1. monoclinic lithium yttrium polyphosphate in C2/c: r2SCAN one-dimensional r.m.s. amplitude of vibration of lithium atoms at 298 K 0.114 angstrom, one-dimensional r.m.s. amplitude of vibration of yttrium atoms at 298 K 0.076 angstrom, one-dimensional r.m.s. amplitude of vibration of phosphorus atoms at 298 K 0.075 angstrom, one-dimensional r.m.s. amplitude of vibration of oxygen atoms at 298 K 0.100 angstrom